DFT results

## SnGe3O8 (space group Immm, No. 71), Al at the Ge position, site 4f at 0.25 0.5 0, in the growth that favours it most
r2SCAN with HSE06 band edges results
remark: further charges may be stable
charge-state +1 formation energy (E_F at the VB maximum): 1.89 eV
charge-state 0 formation energy (E_F at the VB maximum): 1.44 eV
charge-state -1 formation energy (E_F at the VB maximum): 2.31 eV

## BaSe3 (space group P-421m, No. 113), As at the Se position, site 2c at 0 0.5 0.17, in the growth that favours it most
r2SCAN+rVV10 with HSE06 band edges results
charge-state +1 formation energy (E_F at the VB maximum): 0.37 eV
charge-state 0 formation energy (E_F at the VB maximum): 0.87 eV
charge-state -1 formation energy (E_F at the VB maximum): 1.74 eV

## Cu2MgSiSe4 (space group Pmn21, No. 31), Si vacancy, in the growth that favours it most
r2SCAN with HSE06 band edges results
remark: further charges may be stable
charge-state +2 formation energy (E_F at the VB maximum): 2.64 eV
charge-state +1 formation energy (E_F at the VB maximum): 2.92 eV
charge-state -2 formation energy (E_F at the VB maximum): 4.97 eV
charge-state -3 formation energy (E_F at the VB maximum): 6.78 eV
charge-state -4 formation energy (E_F at the VB maximum): 9.07 eV

## Hg2(AsO4)F (space group C2/c, No. 15), O on the F site, in equilibrium with the phases into which the crystal would decompose
r2SCAN with HSE06 band edges results
charge-state -1 formation energy (E_F at the VB maximum): 2.93 eV

## ZrW2O8 (space group P213), Er on Zr's site, in the growth that favours it most
r2SCAN with HSE06 band edges results
charge-state 0 formation energy (E_F at the VB maximum): 1.79 eV
charge-state -1 formation energy (E_F at the VB maximum): 3.27 eV

## rutile SnO2, Ga at the Sn position, in the growth that favours it most
r2SCAN with HSE06 band edges results
remark: further charges may be stable
charge-state +1 formation energy (E_F at the VB maximum): 2.16 eV
charge-state 0 formation energy (E_F at the VB maximum): 2.14 eV
charge-state -1 formation energy (E_F at the VB maximum): 3.06 eV

## Ba2CaAl2As4 (space group C2/m, No. 12), As vacancy, site 4i at 0.47 0 0.25, in the growth that favours it most
r2SCAN+rVV10 with HSE06 band edges results
remark: further charges may be stable
charge-state +1 formation energy (E_F at the VB maximum): 0.15 eV
charge-state 0 formation energy (E_F at the VB maximum): 0.97 eV

## 2H-AlN, B at the N position, in the growth that favours it most
r2SCAN with HSE06 band edges results
charge-state +4 formation energy (E_F at the VB maximum): -1.86 eV
charge-state +3 formation energy (E_F at the VB maximum): -0.67 eV
charge-state +1 formation energy (E_F at the VB maximum): 2.13 eV
charge-state 0 formation energy (E_F at the VB maximum): 4.26 eV
charge-state -1 formation energy (E_F at the VB maximum): 7.27 eV
charge-state -2 formation energy (E_F at the VB maximum): 11.11 eV

## Ca6GaN5 (space group P63/mcm), Fe on Ga's site, in the growth that favours it most
r2SCAN with HSE06 band edges results
remark: further charges may be stable
charge-state +2 formation energy (E_F at the VB maximum): -1.66 eV
charge-state +1 formation energy (E_F at the VB maximum): -1.56 eV

## Ag3InGa2Se6 (space group I-4), Ga vacancy, site 2b at 0 0 0.5, in the growth that favours it most
r2SCAN+rVV10 with HSE06 band edges results
charge-state +3 formation energy (E_F at the VB maximum): 2.15 eV
charge-state +2 formation energy (E_F at the VB maximum): 2.06 eV
charge-state 0 formation energy (E_F at the VB maximum): 2.21 eV
charge-state -1 formation energy (E_F at the VB maximum): 2.43 eV
charge-state -2 formation energy (E_F at the VB maximum): 3.21 eV
charge-state -3 formation energy (E_F at the VB maximum): 4.30 eV

## BaMg2Bi2 (space group P-3m1, No. 164), Al at the Mg position, in the growth that favours it most
r2SCAN+rVV10 with HSE06 band edges results
charge-state +1 formation energy (E_F at the VB maximum): -0.07 eV
charge-state 0 formation energy (E_F at the VB maximum): 1.04 eV

## CuHg2AlS4 (space group I-4, No. 82), Hg vacancy, site 2c at 0 0.5 0.25, in the growth that favours it most
r2SCAN with HSE06 band edges results
charge-state +2 formation energy (E_F at the VB maximum): 2.00 eV
charge-state +1 formation energy (E_F at the VB maximum): 2.01 eV
charge-state 0 formation energy (E_F at the VB maximum): 1.89 eV
charge-state -1 formation energy (E_F at the VB maximum): 2.12 eV
charge-state -2 formation energy (E_F at the VB maximum): 2.36 eV

## Rb3Pr3P4S16 (space group P-1), N on S's site, site 2i at 0.45 0.1 0.38, in the growth that favours it most
r2SCAN+rVV10 with HSE06 band edges results
remark: further charges may be stable
charge-state +1 formation energy (E_F at the VB maximum): 1.33 eV
charge-state 0 formation energy (E_F at the VB maximum): 2.29 eV
charge-state -1 formation energy (E_F at the VB maximum): 3.22 eV

## Lu2Ti4O11 (space group C2/c, No. 15), O vacancy, site 8f at 0.13 0.2 0.95, in the growth that favours it most
r2SCAN with HSE06 band edges results
remark: further charges may be stable
charge-state +2 formation energy (E_F at the VB maximum): -5.37 eV
charge-state +1 formation energy (E_F at the VB maximum): -1.78 eV
charge-state 0 formation energy (E_F at the VB maximum): 2.08 eV

## Sc2Se3 (space group C2/m, No. 12), Zr at the Sc position, site 4g at 0 0.33 0, in the growth that favours it most
r2SCAN with HSE06 band edges results
charge-state +1 formation energy (E_F at the VB maximum): -1.08 eV
charge-state 0 formation energy (E_F at the VB maximum): 0.30 eV

## PtIn6Ge2O9 (space group Fm-3m, No. 225), N at the O position, site 32f at 0.35 0.35 0.35, in the growth that favours it most
r2SCAN with HSE06 band edges results
charge-state -1 formation energy (E_F at the VB maximum): 2.63 eV